Calculated properties

Task: estimate the r2SCAN+U result for FeMg₃Ca₄Si₈O₂₄ (P1, No. 1).
Answer: field gradient Vzz (Fe) 19.1 ×10²¹ V/m² and field gradient's asymmetry (Fe) 0.14

Task: estimate the HSE result for Ga₆Sb₃Se₂S (C2/m, No. 12).
Answer: calculated band gap 0.00 eV

Task: estimate the r²SCAN result for PuRb₆O₆ (R-3, No. 148).
Answer: electron effective mass 38.00 electron masses

Task: estimate the r²SCAN result for In₄Ni₄Sr₃ (I-43m, No. 217).
Answer: quadrupole coupling size (Ni) 1.63 MHz, highest NQR line (Ni) 0.813 MHz, field gradient Vzz (In) -16.8 ×10²¹ V/m², field gradient's asymmetry (In) 0.00, quadrupole coupling size (In) 314 MHz and highest NQR line (In) 52.3 MHz

Task: estimate the r2SCAN+U result for NiTi₃V₂P₆O₂₄ (R3, No. 146).
Answer: rms displacement at 298 K (Ni, c) 0.065 Å, rms displacement at 298 K (Ni, perpendicular to c) 0.072 Å, rms displacement at 298 K (Ti, c) 0.061 Å, rms displacement at 298 K (Ti, perpendicular to c) 0.065 Å, rms displacement at 298 K (V, c) 0.063 Å and rms displacement at 298 K (V, perpendicular to c) 0.073 Å

Task: estimate the r²SCAN result for RuLaGe(100) (P4/nmm, No. 129) (t_film = 4.3 Å).
Answer: work function 3.32 eV

Q: What does r²SCAN give for alpha-Li₃BO₃?
A: The density is 2.20 g/cm³, the energy above competing phases is -76 meV/atom and the cohesive energy is 5.20 eV/atom.

Q: What does r2SCAN+U give for VPdF₆ (P-1, No. 2)?
A: The Neel temperature is 88 K, the mean field temperature is 140 K, the Curie Weiss temperature is -165 K, the magnon bandwidth is 82 meV, the fastest magnon speed is 17 km/s and the slowest magnon speed is 7.5 km/s.

Q: What does r²SCAN give for Al on Si's site next to Al on Si's site in diamond cubic Si (Fd-3m)?
A: The binding energy (positive if they attract) (Al_Si(-1) + Al_Si(-1) → Al_Si–Al_Si(-2)) is -0.83 eV.

Task: estimate the HSE result for Sn vacancy in amorphous ZnSnO3 (mean over sites) (remark: this method failed its lab check; a learned potential made the glass).
Answer: transition level above valence band (-2/-3) 2.14 eV, transition level below conduction band (-2/-3) 0.36 eV, transition level above valence band (-3/-4) 1.67 eV, transition level below conduction band (-3/-4) 0.83 eV, transition level above valence band (-2/-4) 1.91 eV and transition level below conduction band (-2/-4) 0.60 eV

Task: estimate the r2SCAN+rVV10 result for Ga₂Mn₂S₅ (P-3m1, No. 164).
Answer: formation energy -0.94 eV per atom

Q: What does r2SCAN+rVV10 give for MnCuKTe₃ (P2₁/m, No. 11)?
A: The magnetisation is 0.23 T and the spin polarisation at Fermi level is 66 %.

Task: estimate the r²SCAN result for GaCu₃ (P6₃/mmc, No. 194).
Answer: nearest neighbours (Cu–Cu) 2.56 Å and nearest neighbours (Cu–Ga) 2.58 Å

Q: What does r2SCAN+U+rVV10 shifted to the HSE06 gap give for VCsSbI₆ (P312, No. 149)?
A: The refractive index at long wavelengths is 2.17, the electronic permittivity is 4.69, the refractive index at 589 nm is 2.35, the birefringence at long wavelengths is 0.088, the birefringence at 589 nm is 0.136 and the Abbe number is 7.2.

Task: estimate the r²SCAN result for ScY (Cm, No. 8).
Answer: calculated band gap 0.00 eV

Q: What does r2SCAN+rVV10 give for FeLiSe₂ (I-42d, No. 122)?
A: The density is 4.05 g/cm³, the energy above competing phases is 3 meV/atom and the cohesive energy is 3.75 eV/atom.